Q: What does r2SCAN+rVV10 give for hexagonal Bi₅MnNd₃ [P6₃/mcm]?
A: The elastic shear modulus is 18.5 GPa, the Young's modulus (Y) is 50.2 GPa, the ν is 0.36, the D_calc is 9.86 g cm⁻³, the inverse volume compressibility is 59.5 GPa and the Ranganathan–Ostoja-Starzewski anisotropy index is 0.72.

Q: What does r2SCAN+rVV10 with HSE06 band edges give for N on the As site in 2H-indium(III) arsenide (in the growth that favours it most)?
A: The E_form (EF at midgap) is 1.69 eV.

Q: What does r2SCAN+rVV10 give for trigonal Li₂HfCl₆ (lithium hexachlorohafnate) [P3̄1c]?
A: The convex hull distance ΔE_hull is 0.0 meV atom⁻¹, the E_coh is 4.16 eV per atom, the D_calc is 3.37 g cm⁻³ and the heat of formation with spin-orbit effects included is -2.179 eV per atom.

Task: estimate the HSEsol result for a (110) slab of tetragonal InRu₂Ta [P4/mmm] (6.7 Å film).
Answer: work function Φ 4.86 eV

Task: estimate the DFT (PBEsol) result for the (101) surface of Pd5Cu4 [I4/mmm] (6.7 Å film).
Answer: work function Φ 5.01 eV

Task: estimate the PET-MAD-S 1.6+D3(BJ) (machine-learned potential) result for monoclinic Au₂Ba₄AsP [P2/m].
Answer: lowest optical phonon frequency at Γ (imaginary shown as negative) 26.72 cm⁻¹

Q: What does HSE06 hybrid DFT give for F on the O site in beta-gallia [C2/m] (remark: shallow levels aren't counted)?
A: The q (only stable state) is 1 e.

Q: What does r2SCAN meta-GGA give for monoclinic LiInP₂O₇ (lithium indium pyrophosphate) [P2₁]?
A: The mean phonon frequency ⟨ω⟩ for Li atoms is 355 cm⁻¹, the mean phonon frequency ⟨ω⟩ for In atoms is 174 cm⁻¹, the mean phonon frequency ⟨ω⟩ for P atoms is 646 cm⁻¹ and the mean phonon frequency ⟨ω⟩ for O atoms is 522 cm⁻¹.